Au2CuAl (space group P4/mmm) by DFT-r2SCAN → nearest-neighbour Au–Al distance 2.71 Å, nearest-neighbour Au–Cu distance 2.71 Å
TiW2AlC2 (space group P63/mmc) by DFT-r2SCAN → nearest-neighbour W–C distance 2.12 Å, nearest-neighbour Ti–C distance 2.15 Å, nearest-neighbour W–Al distance 2.79 Å
SrCa4(PO4)3F (space group P63) by DFT-r2SCAN → nearest-neighbour P–O distance 1.54 Å, nearest-neighbour Ca–F distance 2.30 Å, nearest-neighbour Ca–O distance 2.38 Å, nearest-neighbour Sr–O distance 2.53 Å
Tl3CrSe4 (space group I-43m) by r2SCAN+rVV10 → nearest-neighbour Cr–Se distance 2.27 Å, nearest-neighbour Tl–Se distance 3.13 Å
CaPtGeSi (space group Cmcm) by DFT-r2SCAN → nearest-neighbour Pt–Si distance 2.41 Å, nearest-neighbour Pt–Ge distance 2.48 Å, nearest-neighbour Ca–Ge distance 3.19 Å
Hf2V3Ni (space group R-3m) by DFT-r2SCAN → shortest V–V distance 2.51 Å, nearest-neighbour V–Ni distance 2.58 Å, nearest-neighbour Hf–Ni distance 2.94 Å
CsCaBr3 (space group I4/mcm) by r2SCAN+rVV10 → nearest-neighbour Ca–Br distance 2.84 Å, nearest-neighbour Cs–Br distance 3.70 Å
Co4As3P (space group Pm) by DFT-r2SCAN → nearest-neighbour Co–P distance 2.18 Å, nearest-neighbour Co–As distance 2.28 Å
Rb2HgCdF6 (space group Fm-3m) by DFT-r2SCAN → nearest-neighbour Cd–F distance 2.20 Å, nearest-neighbour Hg–F distance 2.28 Å, nearest-neighbour Rb–F distance 3.17 Å
B19 MoRh by DFT-r2SCAN → nearest-neighbour Mo–Rh distance 2.70 Å
Al8BC5 (space group R-3m) by DFT-r2SCAN → nearest-neighbour Al–C distance 1.92 Å, nearest-neighbour Al–B distance 2.22 Å
TlCu2MoCl8 (space group P-1) by r2SCAN+U+rVV10 → nearest-neighbour Cu–Cl distance 2.23 Å, nearest-neighbour Mo–Cl distance 2.35 Å, nearest-neighbour Tl–Cl distance 3.17 Å
Sc8GeTe3 (space group Pm) by DFT-r2SCAN → nearest-neighbour Sc–Ge distance 2.75 Å, nearest-neighbour Sc–Te distance 2.84 Å
Ca2MgAl3 (space group R-3m) by DFT-r2SCAN → nearest-neighbour Mg–Al distance 2.88 Å, nearest-neighbour Ca–Al distance 3.37 Å
NaSr3UO6 (space group R-3c) by r2SCAN+U → nearest-neighbour U–O distance 2.15 Å, nearest-neighbour Sr–O distance 2.47 Å, nearest-neighbour Na–O distance 2.48 Å
Ti3Mn8Al (space group P3m1) by DFT-r2SCAN → shortest Mn–Mn distance 2.39 Å, shortest Ti–Ti distance 2.81 Å, nearest-neighbour Mn–Al distance 2.84 Å, nearest-neighbour Ti–Mn distance 2.84 Å
RhPdSi (space group F-43m) by DFT-r2SCAN → nearest-neighbour Pd–Si distance 2.43 Å, nearest-neighbour Rh–Si distance 2.43 Å
V3C2P (space group P6_3/mmc) by DFT-r2SCAN → nearest-neighbour V–C distance 2.03 Å, nearest-neighbour V–P distance 2.42 Å
Cs3CoO4 (space group Pnma) by r2SCAN+U → nearest-neighbour Co–O distance 1.73 Å, nearest-neighbour Cs–O distance 2.94 Å
Ba2BiScO6 (space group Fm-3m) by DFT-r2SCAN → nearest-neighbour Bi–O distance 2.09 Å, nearest-neighbour Sc–O distance 2.10 Å, nearest-neighbour Ba–O distance 2.96 Å
La2Pt4ZnGa3 (space group P-4m2) by DFT-r2SCAN → nearest-neighbour Pt–Ga distance 2.52 Å, nearest-neighbour Pt–Zn distance 2.58 Å, nearest-neighbour La–Pt distance 3.24 Å
Rb2PrErTe4 (space group P2/m) by r2SCAN+rVV10 → nearest-neighbour Er–Te distance 3.08 Å, nearest-neighbour Pr–Te distance 3.19 Å, nearest-neighbour Rb–Te distance 3.58 Å
Ac2MgMnS5 (space group Cmc21) by DFT-r2SCAN → nearest-neighbour Mn–S distance 2.36 Å, nearest-neighbour Mg–S distance 2.53 Å, nearest-neighbour Ac–S distance 3.00 Å
BaSrNi2P2 (space group P-3m1) by DFT-r2SCAN → nearest-neighbour Ni–P distance 2.27 Å, nearest-neighbour Sr–P distance 3.18 Å, nearest-neighbour Ba–Ni distance 3.32 Å
Ti3O5 (space group P2/c) by r2SCAN+U → nearest-neighbour Ti–O distance 1.83 Å
K3HCl2 (space group P-3m1) by r2SCAN+rVV10 → nearest-neighbour K–H distance 2.92 Å, nearest-neighbour K–Cl distance 3.09 Å
Mn3GeN (space group I4/mcm) by DFT-r2SCAN → nearest-neighbour Mn–N distance 1.99 Å, nearest-neighbour Mn–Ge distance 2.58 Å
Ag6AuZn5 (space group Immm) by DFT-r2SCAN → nearest-neighbour Ag–Zn distance 2.67 Å, nearest-neighbour Ag–Au distance 2.86 Å
LaIn2 (space group Fd-3m) by DFT-r2SCAN → shortest In–In distance 3.07 Å, nearest-neighbour La–In distance 3.60 Å
Cs(NO3)2 (space group C2/c) by DFT-r2SCAN → nearest-neighbour N–O distance 1.24 Å, nearest-neighbour Cs–O distance 3.22 Å
Y2PdPt3Ge4 (space group P-4m2) by DFT-r2SCAN → nearest-neighbour Pt–Ge distance 2.43 Å, nearest-neighbour Pd–Ge distance 2.52 Å, nearest-neighbour Y–Ge distance 3.25 Å
YAg3Se3 (space group R-3) by DFT-r2SCAN → nearest-neighbour Ag–Se distance 2.66 Å, nearest-neighbour Y–Se distance 2.89 Å